At the r2SCAN level, RhCu2BaF8 [C2/m] shows a Cu–F nearest-neighbor distance of 1.88 Å, a Rh–F nearest-neighbor distance of 1.98 Å and a Ba–F nearest-neighbor distance of 2.68 Å.
According to r2SCAN+rVV10 with HSE06 band edges, a nitrogen dopant on a tellurium site (N_Te) in ZrCu2Te3 [C2/m] (Wyckoff 4i, x = 0.08, y = 0, z = 0.82, growth conditions giving the defect its lowest formation energy) has a defect formation energy at the valence band maximum (q = 0) of 1.54 eV and a defect formation energy at the valence band maximum (q = -1) of 1.56 eV.
At the r2SCAN level, CuAsTe [Pnma] shows a phonon free energy F_ph(50 K) of 25 meV atom⁻¹, a phonon free energy F_ph(100 K) of 19 meV atom⁻¹, a phonon free energy F_ph(200 K) of -5 meV atom⁻¹, a phonon free energy F_ph(298 K) of -40 meV atom⁻¹, a phonon free energy F_ph(600 K) of -191 meV atom⁻¹ and a phonon free energy F_ph(1000 K) of -451 meV atom⁻¹.
At the SevenNet-l3i5 (machine-learned potential) level, Fe5MnNi6 [Immm] shows a bulk modulus B of 211 GPa.